First-principles data

Calculations on Cs2NaCeF6 in Fm-3m with r2SCAN+U yield a unit cell volume of 780.0 Å³ and a number of formula units Z of 4. With GGA-PBEsol, we obtain for SiSe2 in Fd-3m a unit cell volume of 1195 Å³ and a number of atoms in the cell of 24. Calculations on In12P6As3BiSb2 in P1 with PET-OMat-S+D3(BJ) (machine-learned potential) yield a unit cell volume of 690.7 Å³ and a number of atoms in the cell of 24. Calculations on Hf2MnIr in P4/mmm with r2SCAN meta-GGA yield a unit cell volume (Z = 1) of 65.52 Å³. Calculations on ScTaGe in I4/mmm with r2SCAN meta-GGA yield a unit cell volume (12 atoms) of 226.9 Å³ and a volume per atom of 18.91 Å³. With GGA-PBE, we obtain for YScAl2O6 in I-42m a unit cell volume of 199.1 Å³ and a number of formula units Z of 2. With r2SCAN meta-GGA, we obtain for LiAgInAlO4 in P21/m a unit cell volume (Z = 2) of 178.7 Å³ and a volume per atom of 11.17 Å³. Calculations on CdHg3STe3 in R3m with PET-MAD-S 1.6 (machine-learned potential) yield a unit cell volume (hexagonal axes) of 790.0 Å³ and a number of atoms in the cell of 24.